With r2SCAN with HSE06 band edges, we obtain for an Al-on-Si substitution in Cu2ZnSiSe2S2 (C2, #5) (in the growth that favours it most) a formation energy with Fermi level in mid gap of 0.16 eV.
With r2SCAN with HSE06 band edges, we obtain for interstitial O in gallium aluminum oxide (Ga7AlO12) (P-1, #2) (in the growth that favours it most) (remark: further charges may be stable) a formation energy with Fermi level in mid gap of 3.41 eV.
With r2SCAN+rVV10 with HSE06 band edges, we obtain for a W-on-Nb substitution in sulvanite Cu3NbTe4 (P-43m, #215) (in the growth that favours it most) (remark: further charges may be stable) a formation energy with Fermi level in mid gap of 0.32 eV.
Calculations on a missing Te atom in Ag2CdGeTe2Se2 (Fmm2, #42) (in the growth that favours it most) with r2SCAN+rVV10 with HSE06 band edges (remark: further charges may be stable) yield a formation energy with Fermi level in mid gap of 1.45 eV.
With r2SCAN+rVV10 with HSE06 band edges, we obtain for a N-on-As substitution in barium arsenide (Ba3As14) (P21/c, #14) (site 4e at 0.39 0.56 0.82, in the growth that favours it most) (remark: further charges may be stable) a formation energy with Fermi level in mid gap of 1.79 eV.
With r2SCAN with HSE06 band edges, we obtain for S on O's site in CaSeO4 (I41/a) (in equilibrium with the phases into which the crystal would decompose) a formation energy with Fermi level in mid gap of 7.54 eV.
With r2SCAN+rVV10 with HSE06 band edges, we obtain for a Sc-on-Mg substitution in wurtzite magnesium selenide (in the growth that favours it most) (remark: further charges may be stable) a formation energy with Fermi level in mid gap of 0.14 eV.
With r2SCAN with HSE06 band edges, we obtain for a Cl-on-O substitution in orthorhombic lanthanum tantalate (site 4a at 0 0.09 0.58, in the growth that favours it most) (remark: further charges may be stable; The perfect crystal gains by a distortion that a defect or a carrier set off in another calculation, so it is probably unstable at 0 K, and these numbers are for the undistorted form) a formation energy with Fermi level in mid gap of 0.38 eV.
Calculations on a missing Si atom in ZrSi2O6 (C2/c, #15) (in the growth that favours it most) with r2SCAN with HSE06 band edges (remark: further charges may be stable) yield a formation energy with Fermi level in mid gap of 5.63 eV.
With r2SCAN with HSE06 band edges, we obtain for a Li-on-Mg substitution in Mg2NF (I41/amd, #141) (in the growth that favours it most) (remark: further charges may be stable) a formation energy with Fermi level in mid gap of 1.41 eV.
With r2SCAN+rVV10 with HSE06 band edges, we obtain for As on P's site in Cd2Sn2AsP3 (C2) (site 4c at 0.25 0.26 0.74, in the growth that favours it most) a formation energy with Fermi level in mid gap of 0.00 eV.
With r2SCAN with HSE06 band edges, we obtain for a Te-on-Sb substitution in AuSbO3 (C2/m, #12) (in equilibrium with the phases into which the crystal would decompose) (remark: further charges may be stable; The perfect crystal gains by a distortion that a defect or a carrier set off in another calculation, so it is probably unstable at 0 K, and these numbers are for the undistorted form) a formation energy with Fermi level in mid gap of 1.47 eV.
With r2SCAN with HSE06 band edges, we obtain for F on O's site in Sr5V3O12F (P63/m) (site 12i at 0.09 0.34 0.57, in the growth that favours it most) (remark: further charges may be stable) a formation energy with Fermi level in mid gap of 0.25 eV.
Calculations on a missing Ba atom in BaZn(CO3)F2 (P63/m, #176) (in the growth that favours it most) with r2SCAN with HSE06 band edges yield a formation energy with Fermi level in mid gap of 0.12 eV.
With r2SCAN with HSE06 band edges, we obtain for a missing Na atom in pectolite (NaCa2Si3O8(OH)) (in the growth that favours it most) (remark: further charges may be stable) a formation energy with Fermi level in mid gap of -0.07 eV.
Calculations on N on O's site in CuMgVO4 (Cmcm) (site 8f at 0 0.24 0.53, in the growth that favours it most) with r2SCAN with HSE06 band edges (remark: further charges may be stable) yield a formation energy with Fermi level in mid gap of 3.07 eV.
Calculations on a F-on-Te substitution in Mg2TeS (P3m1, #156) (in the growth that favours it most) with r2SCAN+rVV10 with HSE06 band edges yield a formation energy with Fermi level in mid gap of 0.28 eV.
Calculations on F on Se's site in Sc4SeS5 (C2/m) (in the growth that favours it most) with r2SCAN with HSE06 band edges yield a formation energy with Fermi level in mid gap of 0.62 eV.
With r2SCAN with HSE06 band edges, we obtain for a missing O atom in sodium rhodium zirconium oxide (NaRhZrO4) (Imma, #74) (site 8h at 0 0.05 0.25, in the growth that favours it most) (remark: further charges may be stable) a formation energy with Fermi level in mid gap of 2.02 eV.
Calculations on a missing O atom in bismuth copper tungsten oxide (BiCuW2O8) (P-1, #2) (site 2i at 0.5 0.73 0.92, in the growth that favours it most) with r2SCAN with HSE06 band edges yield a formation energy with Fermi level in mid gap of 3.14 eV.
With r2SCAN with HSE06 band edges, we obtain for a Be-on-B substitution in Sr6CaZr(BO3)6 (R-3, #148) (in the growth that favours it most) a formation energy with Fermi level in mid gap of 0.78 eV.
Calculations on As on Si's site in CdZnSi2P4 (I-4) (site 2b at 0 0 0.5, in the growth that favours it most) with r2SCAN with HSE06 band edges yield a formation energy with Fermi level in mid gap of 1.07 eV.
With r2SCAN with HSE06 band edges, we obtain for N on Mo's site in MgMoN2 (P63/mmc) (in the growth that favours it most) a formation energy with Fermi level in mid gap of 8.24 eV.
Calculations on antisite In on the Bi sublattice in barium bismuth indium sulfide (Ba2BiInS5) (Cmc21, #36) (in the growth that favours it most) with r2SCAN+rVV10 with HSE06 band edges (remark: further charges may be stable) yield a formation energy with Fermi level in mid gap of 0.22 eV.